DFT-HSE06 gives monoclinic silver niobium oxide AgNb$_{3}$O$_{8}$ in #14 a calculated E$_{g}$ of 3.24 eV.
r2SCAN+rVV10 shifted to the HSE06 gap gives rhombohedral lithium magnesium tin bromide Li$_{2}$MgSnBr$_{6}$ in #146 a direct absorption edge (α = 1 μm⁻¹) of 4.00 eV, a calculated optical absorption onset relative to E$_{g}$ of 0.05 eV, a direct absorption edge (α = 10 μm⁻¹) of 4.18 eV, an α$_{dir}$(589 nm) of 0.00 per μm and a theoretical maximum power conversion efficiency of a 0.5 μm thick solar cell from direct absorption of 0.0 %.
HISS predicts that orthorhombic iron boride Fe$_{3}$B in #62 has a calculated E$_{g}$ of 0.00 eV.
DFT-r2SCAN predicts that monoclinic calcium platinum germanide Ca$_{2}$PtGe$_{3}$ in #8 has an imaginary part of the dielectric constant due to interband transitions at 3 eV of 15 and an imaginary part of the dielectric constant due to interband transitions at 5 eV of 7.8.
DFT-r2SCAN predicts that the (001) surface of tetragonal ZrCuSiAs in #129 (outermost layer As, subsurface Zr) has an electron work function of 5.17 eV.
DFT-r2SCAN gives orthorhombic yttrium germanide YGe$_{2}$ in #65 a real part of the relative permittivity at 633 nm of -6.6 and an ε″(633 nm) of 22.
r2SCAN with HSE06 band edges gives a vacancy on the F sublattice in tetragonal UNa2F8 in I4/mmm a number of unpaired electrons per defect of charge +1 of 0.00 and a number of unpaired electrons per defect of charge 0 of 1.
r2SCAN+rVV10 predicts that triclinic C$_{9}$H$_{11}$ClN$_{4}$ in #2 has an average Bader charge of C of 0.54 e, an average Bader charge of H of 0.04 e, an average Bader charge of N of -1.27 e and an average Bader charge of Cl of -0.20 e.
DFT-r2SCAN predicts that LaMg3Pd2 in P6/mmm has a color coordinate L* of 80, an a* value of 5, a CIELAB b* of 13 and a C* of 14.
DFT-r2SCAN predicts that tetragonal rhenium gallium germanide ReGaGe in #107 has an average Bader charge of Re of -0.41 e, an average Bader charge of Ga of 0.39 e and an average Bader charge of Ge of 0.02 e.
DFT-PBEsol predicts that trigonal CsTiO$_{6}$Br in #149 (lattice fixed to that of CsTiO$_{6}$I) (remark: doubtful) has a static dielectric constant ε$_{0}$ of 14.2.
DFT-r2SCAN gives orthorhombic calcium yttrium aluminum antimonide Ca$_{3}$YAlSb$_{4}$ in #62 (spin polarisation off) a calculated smallest direct band-gap energy E$_{g}$,dir of 0.25 eV.
TASK gives LaGaN2 in I-42d a calculated E$_{g}$^dir − E$_{g}$ (TASK) of 0.21 eV.
r2SCAN+rVV10 gives tetragonal AlAsS$_{4}$ in #82 a volume of 23.4 Å3/atom.
r2SCAN+rVV10 shifted to the HSE06 gap gives Ba2MgHfSe5 in Cmc21 an index of refraction along a at a wavelength of 589 nm of 2.94, a n$_{b}$(589 nm) of 2.78 and a refractive index along the c axis at 589 nm of 2.60.
r2SCAN+rVV10 predicts that trigonal rubidium dysprosium tin chloride RbDySnCl$_{6}$ in #149 has a volume of 33.2 Å3/atom.
HSE06 with spin–orbit coupling gives holes in the valence band of cubic Sr$_{6}$GeO$_{8}$ in #225 a thermopower S with 1e+18 carriers/cm³ at 900 K of 808 μV K⁻¹, a thermopower S with 1e+19 carriers/cm³ at 900 K of 610 μV K⁻¹, a thermopower S with 1e+20 carriers/cm³ at 900 K of 412 μV K⁻¹ and a thermopower S with 1e+21 carriers/cm³ at 900 K of 214 μV K⁻¹.
r2SCAN+rVV10 predicts that monoclinic strontium palladium zirconium telluride SrPdZrTe$_{3}$ in #11 has a small-sphere absorption in water over the 400–700 nm range of 10 μm²/μm³ and a small-sphere absorption in water over the 700–1350 nm range of 2.5 μm²/μm³.
DFT-r2SCAN predicts that orthorhombic barium erbium copper sulfide BaErCuS$_{3}$ in #63 (remark: 4f levels left out) has an E above hull of 0.0 meV per atom and a mass per unit volume of 5.65 g cm⁻³.
r2SCAN+rVV10 shifted to the HSE06 gap gives monoclinic C$_{16}$H$_{18}$ in #14 a refractive index extrapolated to infinite wavelength of 1.75, a high-frequency dielectric constant of 3.07, a real refractive index (589 nm) of 1.79, a long-wavelength Δn of 0.192, a double refraction for 589 nm light of 0.216 and an Abbe's number of 27.
DFT-r2SCAN gives rhombohedral lanthanum magnesium ruthenium oxide La$_{2}$MgRuO$_{6}$ in #148 (at a temperature of 300 K) a phonon thermal conductivity of 2.7 W m⁻¹ K⁻¹, a κ$_{L}$ (isotopically pure) of 2.7 W m⁻¹ K⁻¹, a lattice thermal conductivity at a crystallite size of 100 nm of 2.3 W m⁻¹ K⁻¹, a lattice component of thermal diffusivity of 1.0 mm²/s, a ρc_v of 2.72 MJ/(m³ K) and a heat-capacity-weighted relative anharmonic linewidth (% of phonon frequency) of 3.7.
r2SCAN+rVV10 gives P6$_{3}$/mmc InSe(0001) with a P$\bar{3}$m1 Ag$_{2}$F(10$\bar{1}$0) overlayer a minimum interfacial distance of 2.68 Å and an interface dipole potential of 0.68 eV.
r2SCAN+rVV10 predicts that tetragonal Sr$_{4}$As$_{2}$O in #139 has a 11 component of the elastic stiffness tensor in Voigt notation of 118 GPa, a 12 component of the elastic stiffness tensor in Voigt notation of 19.0 GPa, a 13 component of the elastic stiffness tensor in Voigt notation of 25.9 GPa, a 33 component of the elastic stiffness tensor in Voigt notation of 101 GPa, a 44 component of the elastic stiffness tensor in Voigt notation of 32.3 GPa and a 66 component of the elastic stiffness tensor in Voigt notation of 33.3 GPa.
r2SCAN with HSE06 band edges predicts that Pm substituting for La in monoclinic lanthanum zinc palladium oxide La$_{2}$ZnPdO$_{6}$ in #14 (equilibrated with the crystal's decomposition phases) has an E$_{form}$ (E$_{F}$ at midgap) of 0.12 eV.